Simulation summary

Q: What does r2SCAN give for HfZr2Co9 (space group R-3m)?
A: The unit cell volume (hexagonal axes) is 454.4 Å³, the number of formula units Z is 3 and the volume per atom is 12.62 Å³.